Computed values

Ag₂F₅Li₃ (Immm) was studied in PBEsol, where its conventional cell volume equals 209.2 Å³ and its number of formula units Z equals 2. BrClInO₂Sc (Pmm2) was studied in HSE06+D3(BJ), where its conventional cell volume (6 atoms) equals 116.0 Å³ and its volume per atom equals 19.33 Å³. WP₂ (tungsten diphosphide) (P6₃/mmc) was studied in MACE-MPA-0 (machine-learned potential), where its unit cell volume (6 atoms) equals 97.57 Å³. Within r2SCAN, Ag₃Pd (I4/mmm) is found to have a unit cell volume (8 atoms) of 132.7 Å³ and a volume per atom of 16.59 Å³.